First-principles data

rhombohedral Ba5OS4 (No. 166) by DFT-r2SCAN => unit cell volume (hexagonal axes) 912.9 Å³, number of atoms in the cell 30
ScMg4Rh6P6 (Im-3m) by DFT-r2SCAN => unit cell volume (34 atoms) 515.1 Å³